Computed values

Q: What does PBEsol give for YZnSb (P63/mmc, no. 194)?
A: The cell volume is 268.0 Å³, the number of formula units Z is 4 and the volume per atom is 22.34 Å³.